Computed values

* a-S<sub>37</sub>Sb<sub>29</sub>Ge<sub>28</sub>Si<sub>6</sub>: r²SCAN+rVV10 (remark: a learned potential made the glass) harmonic heat capacity (100 K) 0.220 J/(g K), harmonic heat capacity (150 K) 0.272 J/(g K), harmonic heat capacity (200 K) 0.302 J/(g K), harmonic heat capacity (250 K) 0.319 J/(g K), harmonic heat capacity (300 K) 0.330 J/(g K), harmonic heat capacity (400 K) 0.342 J/(g K)
* amorphous B78H22 at 1.967 g/cm³: r²SCAN+rVV10 (remark: a learned potential made the glass; the alloy has partly unmixed) harmonic heat capacity (500 K) 1.92 J/(g K), harmonic heat capacity (600 K) 2.12 J/(g K)
* a-In<sub>2</sub>O<sub>3</sub>-SnO<sub>2</sub> (35.1 mol% In<sub>2</sub>O<sub>3</sub>, balance SnO<sub>2</sub>): r²SCAN+rVV10 (remark: a learned potential made the glass) harmonic heat capacity (100 K) 0.160 J/(g K), harmonic heat capacity (150 K) 0.234 J/(g K), harmonic heat capacity (200 K) 0.292 J/(g K), harmonic heat capacity (250 K) 0.335 J/(g K), harmonic heat capacity (300 K) 0.366 J/(g K), harmonic heat capacity (400 K) 0.404 J/(g K)
* amorphous GeO<sub>2</sub>-doped SiO<sub>2</sub> (8 mol% GeO<sub>2</sub>): r²SCAN+rVV10 (remark: a learned potential made the glass; the cells have voids) harmonic heat capacity (100 K) 0.248 J/(g K), harmonic heat capacity (150 K) 0.391 J/(g K), harmonic heat capacity (200 K) 0.512 J/(g K), harmonic heat capacity (250 K) 0.614 J/(g K), harmonic heat capacity (300 K) 0.700 J/(g K), harmonic heat capacity (400 K) 0.832 J/(g K)
* amorphous La56Al33Zr11 oxide: r²SCAN+rVV10 (remark: a learned potential made the glass) harmonic heat capacity (100 K) 0.185 J/(g K), harmonic heat capacity (150 K) 0.267 J/(g K), harmonic heat capacity (200 K) 0.328 J/(g K), harmonic heat capacity (250 K) 0.373 J/(g K), harmonic heat capacity (300 K) 0.405 J/(g K), harmonic heat capacity (400 K) 0.447 J/(g K)
* a-B<sub>0.62</sub>Ca<sub>0.21</sub>Si<sub>0.17</sub>O<sub>0.87</sub>N<sub>0.41</sub>: r²SCAN+rVV10 (remark: a learned potential made the glass) harmonic heat capacity (100 K) 0.292 J/(g K), harmonic heat capacity (150 K) 0.449 J/(g K), harmonic heat capacity (200 K) 0.584 J/(g K), harmonic heat capacity (250 K) 0.700 J/(g K), harmonic heat capacity (300 K) 0.801 J/(g K), harmonic heat capacity (400 K) 0.960 J/(g K)
* amorphous Ga<sub>2</sub>O<sub>3</sub>/In<sub>2</sub>O<sub>3</sub>-doped ZnO (13 mol% Ga<sub>2</sub>O<sub>3</sub> and 5.3 mol% In<sub>2</sub>O<sub>3</sub>): r²SCAN+rVV10 (remark: a learned potential made the glass) harmonic heat capacity (100 K) 0.227 J/(g K), harmonic heat capacity (150 K) 0.319 J/(g K), harmonic heat capacity (200 K) 0.389 J/(g K), harmonic heat capacity (250 K) 0.440 J/(g K), harmonic heat capacity (300 K) 0.476 J/(g K), harmonic heat capacity (400 K) 0.522 J/(g K)
* amorphous As18Ge14Ga6Se62: r²SCAN+rVV10 (remark: a learned potential made the glass) harmonic heat capacity (500 K) 0.318 J/(g K), harmonic heat capacity (600 K) 0.320 J/(g K)
* a-HfO<sub>2</sub>-Ta<sub>2</sub>O<sub>5</sub>-SiO<sub>2</sub> (molar ratio 43.1:19.8:37.1): r²SCAN+rVV10 (remark: a learned potential made the glass) harmonic heat capacity (500 K) 0.403 J/(g K), harmonic heat capacity (600 K) 0.421 J/(g K)
* a-Se<sub>58</sub>Ga<sub>24</sub>Sb<sub>18</sub>: r²SCAN+rVV10 (remark: a learned potential made the glass) harmonic heat capacity (500 K) 0.290 J/(g K), harmonic heat capacity (600 K) 0.292 J/(g K)
* amorphous Hf59Zr41 oxynitride with 27% N: r²SCAN+rVV10 (remark: a learned potential made the glass) harmonic heat capacity (100 K) 0.127 J/(g K), harmonic heat capacity (150 K) 0.191 J/(g K), harmonic heat capacity (200 K) 0.242 J/(g K), harmonic heat capacity (250 K) 0.279 J/(g K), harmonic heat capacity (300 K) 0.307 J/(g K), harmonic heat capacity (400 K) 0.342 J/(g K)
* a-Te<sub>39</sub>Se<sub>35</sub>Ge<sub>26</sub>: r²SCAN+rVV10 (remark: a learned potential made the glass) harmonic heat capacity (500 K) 0.255 J/(g K), harmonic heat capacity (600 K) 0.256 J/(g K)
* Co<sub>57</sub>P<sub>25</sub>Ta<sub>18</sub> metallic glass: DFT-r2SCAN (remark: a learned potential made the glass) harmonic heat capacity (500 K) 0.324 J/(g K), harmonic heat capacity (600 K) 0.328 J/(g K)
* Co<sub>66</sub>B<sub>28</sub>W<sub>6</sub> metallic glass: DFT-r2SCAN (remark: a learned potential made the glass) harmonic heat capacity (100 K) 0.191 J/(g K), harmonic heat capacity (150 K) 0.277 J/(g K), harmonic heat capacity (200 K) 0.332 J/(g K), harmonic heat capacity (250 K) 0.369 J/(g K), harmonic heat capacity (300 K) 0.393 J/(g K), harmonic heat capacity (400 K) 0.423 J/(g K)
* a-Al<sub>2</sub>O<sub>3</sub>-HfO<sub>2</sub> (molar ratio 75.4:24.6): r²SCAN+rVV10 (remark: a learned potential made the glass) harmonic heat capacity (500 K) 0.736 J/(g K), harmonic heat capacity (600 K) 0.774 J/(g K)
* a-B<sub>2</sub>O<sub>3</sub>-CaO (molar ratio 52.7:47.3): r²SCAN+rVV10 (remark: a learned potential made the glass) harmonic heat capacity (100 K) 0.324 J/(g K), harmonic heat capacity (150 K) 0.482 J/(g K), harmonic heat capacity (200 K) 0.612 J/(g K), harmonic heat capacity (250 K) 0.723 J/(g K), harmonic heat capacity (300 K) 0.817 J/(g K), harmonic heat capacity (400 K) 0.965 J/(g K)
* Fe<sub>83</sub>P<sub>17</sub> metallic glass: DFT-r2SCAN (remark: a learned potential made the glass; some cells are partly ordered) harmonic heat capacity (100 K) 0.247 J/(g K), harmonic heat capacity (150 K) 0.342 J/(g K), harmonic heat capacity (200 K) 0.393 J/(g K), harmonic heat capacity (250 K) 0.421 J/(g K), harmonic heat capacity (300 K) 0.439 J/(g K), harmonic heat capacity (400 K) 0.457 J/(g K)
* amorphous Si58Al15B14Sr13 oxynitride with 36% N: r²SCAN+rVV10 (remark: a learned potential made the glass) harmonic heat capacity (100 K) 0.224 J/(g K), harmonic heat capacity (150 K) 0.358 J/(g K), harmonic heat capacity (200 K) 0.475 J/(g K), harmonic heat capacity (250 K) 0.574 J/(g K), harmonic heat capacity (300 K) 0.657 J/(g K), harmonic heat capacity (400 K) 0.783 J/(g K)
* a-Ge<sub>44</sub>S<sub>23</sub>Sb<sub>21</sub>Se<sub>12</sub>: r²SCAN+rVV10 (remark: a learned potential made the glass) harmonic heat capacity (500 K) 0.327 J/(g K), harmonic heat capacity (600 K) 0.330 J/(g K)
* Co<sub>65</sub>B<sub>35</sub> metallic glass: DFT-r2SCAN (remark: a learned potential made the glass) harmonic heat capacity (100 K) 0.213 J/(g K), harmonic heat capacity (150 K) 0.320 J/(g K), harmonic heat capacity (200 K) 0.393 J/(g K), harmonic heat capacity (250 K) 0.443 J/(g K), harmonic heat capacity (300 K) 0.477 J/(g K), harmonic heat capacity (400 K) 0.520 J/(g K)
* a-Al<sub>2</sub>O<sub>3</sub>-HfO<sub>2</sub> (molar ratio 63.9:36.1): r²SCAN+rVV10 (remark: a learned potential made the glass) harmonic heat capacity (100 K) 0.161 J/(g K), harmonic heat capacity (150 K) 0.271 J/(g K), harmonic heat capacity (200 K) 0.367 J/(g K), harmonic heat capacity (250 K) 0.445 J/(g K), harmonic heat capacity (300 K) 0.506 J/(g K), harmonic heat capacity (400 K) 0.589 J/(g K)
* a-Se<sub>62</sub>Ga<sub>26</sub>Ge<sub>12</sub>: r²SCAN+rVV10 (remark: a learned potential made the glass) harmonic heat capacity (100 K) 0.220 J/(g K), harmonic heat capacity (150 K) 0.267 J/(g K), harmonic heat capacity (200 K) 0.291 J/(g K), harmonic heat capacity (250 K) 0.303 J/(g K), harmonic heat capacity (300 K) 0.311 J/(g K), harmonic heat capacity (400 K) 0.318 J/(g K)
* a-C<sub>53</sub>Si<sub>26</sub>N<sub>14</sub>O<sub>7</sub> (mass density 2.955 g cm⁻³): r²SCAN+rVV10 (remark: a learned potential made the glass) harmonic heat capacity (100 K) 0.154 J/(g K), harmonic heat capacity (150 K) 0.305 J/(g K), harmonic heat capacity (200 K) 0.455 J/(g K), harmonic heat capacity (250 K) 0.593 J/(g K), harmonic heat capacity (300 K) 0.716 J/(g K), harmonic heat capacity (400 K) 0.912 J/(g K)
* a-Y<sub>2</sub>O<sub>3</sub>-HfO<sub>2</sub>-ZrO<sub>2</sub>-SiO<sub>2</sub> (molar ratio 37.9:27.6:27.6:6.9): r²SCAN+rVV10 (remark: a learned potential made the glass) harmonic heat capacity (500 K) 0.466 J/(g K), harmonic heat capacity (600 K) 0.480 J/(g K)
* a-Si<sub>0.73</sub>Al<sub>0.27</sub>O<sub>0.54</sub>N<sub>0.88</sub>: r²SCAN+rVV10 (remark: a learned potential made the glass) harmonic heat capacity (500 K) 0.971 J/(g K), harmonic heat capacity (600 K) 1.04 J/(g K)
* a-SnO<sub>2</sub>-HfO<sub>2</sub>-In<sub>2</sub>O<sub>3</sub> (molar ratio 82.1:15.4:2.6): r²SCAN+rVV10 (remark: a learned potential made the glass) harmonic heat capacity (100 K) 0.145 J/(g K), harmonic heat capacity (150 K) 0.218 J/(g K), harmonic heat capacity (200 K) 0.276 J/(g K), harmonic heat capacity (250 K) 0.319 J/(g K), harmonic heat capacity (300 K) 0.351 J/(g K), harmonic heat capacity (400 K) 0.392 J/(g K)
* amorphous Ta61Mg39 oxide: r²SCAN+rVV10 (remark: a learned potential made the glass) harmonic heat capacity (100 K) 0.144 J/(g K), harmonic heat capacity (150 K) 0.219 J/(g K), harmonic heat capacity (200 K) 0.278 J/(g K), harmonic heat capacity (250 K) 0.322 J/(g K), harmonic heat capacity (300 K) 0.355 J/(g K), harmonic heat capacity (400 K) 0.399 J/(g K)
* a-SiO<sub>2</sub>-GeO<sub>2</sub>-B<sub>2</sub>O<sub>3</sub>-La<sub>2</sub>O<sub>3</sub> (molar ratio 72.2:16.7:6.1:5): r²SCAN+rVV10 (remark: a learned potential made the glass) harmonic heat capacity (100 K) 0.241 J/(g K), harmonic heat capacity (150 K) 0.360 J/(g K), harmonic heat capacity (200 K) 0.458 J/(g K), harmonic heat capacity (250 K) 0.540 J/(g K), harmonic heat capacity (300 K) 0.608 J/(g K), harmonic heat capacity (400 K) 0.713 J/(g K)
* Co<sub>62</sub>B<sub>33</sub>W<sub>5</sub> metallic glass: DFT-r2SCAN (remark: a learned potential made the glass) harmonic heat capacity (100 K) 0.189 J/(g K), harmonic heat capacity (150 K) 0.280 J/(g K), harmonic heat capacity (200 K) 0.342 J/(g K), harmonic heat capacity (250 K) 0.383 J/(g K), harmonic heat capacity (300 K) 0.412 J/(g K), harmonic heat capacity (400 K) 0.447 J/(g K)
* Fe<sub>42</sub>Co<sub>34</sub>B<sub>24</sub> metallic glass: DFT-r2SCAN (remark: a learned potential made the glass) harmonic heat capacity (100 K) 0.225 J/(g K), harmonic heat capacity (150 K) 0.326 J/(g K), harmonic heat capacity (200 K) 0.390 J/(g K), harmonic heat capacity (250 K) 0.431 J/(g K), harmonic heat capacity (300 K) 0.458 J/(g K), harmonic heat capacity (400 K) 0.490 J/(g K)
* amorphous C58H37Si5 at 2.459 g/cm³: r²SCAN+rVV10 (remark: a learned potential made the glass; the glass is under strong stress) harmonic heat capacity (500 K) 1.46 J/(g K), harmonic heat capacity (600 K) 1.68 J/(g K)
* Fe<sub>87</sub>B<sub>13</sub> metallic glass: DFT-r2SCAN (remark: a learned potential made the glass) harmonic heat capacity (500 K) 0.477 J/(g K), harmonic heat capacity (600 K) 0.484 J/(g K)